Calculated properties

Ni5Zn3GaAs in Cm, (31-2) surface
functional: r2SCAN meta-GGA
remark: on the first side of (31−2), next to Ni
barrier to splitting adsorbed H2 in r2SCAN: 0.06 eV
energy of H2's fragments side by side in r2SCAN: -0.93 eV

tetragonal LaMo$_{2}$Si$_{2}$C(001) in P4/mmm
functional: r2SCAN meta-GGA
remark: on (001), next to La and Si
barrier to splitting adsorbed H2 in r2SCAN: 0.06 eV
transition-state energy for splitting H2 in r2SCAN: -0.17 eV
energy of H2's fragments side by side in r2SCAN: -1.14 eV